{"formula": "V₃TiC₂Ge₂", "sg": "P3m1", "case": "neutral vanadium vacancy (Vac_V) (site 3 of 3), 32-atom cell, from the pure elements", "xc": "PET-MAD-S 1.6 (machine-learned potential)", "formation energy [eV]": 3.27}
{"formula": "AlPt₁₅Si₂₄", "sg": "P3m1", "xc": "r²SCAN", "volume [Å³/atom]": 16.0}